{"formula": "Cs3NpSn2Te6", "sg": "C2/m", "xc": "r2SCAN+rVV10", "Fermi-level DOS projected onto Np 6d orbitals (per eV per Np atom)": 0.19, "Fermi-level DOS projected onto Np 5f orbitals (per eV per Np atom)": 0.59, "Fermi-level DOS projected onto Sn 5s orbitals (per eV per Sn atom)": 0.52, "Fermi-level DOS projected onto Sn 5p orbitals (per eV per Sn atom)": 0.025, "Fermi-level DOS projected onto Te 5s orbitals (per eV per Te atom)": 0.005, "Fermi-level DOS projected onto Te 5p orbitals (per eV per Te atom)": 0.48}